First-principles data

## monoclinic PuSrF5 [No. 15]
r²SCAN+U results
sizes of spin moments (with spin-orbit coupling, Pu): 4.29 μB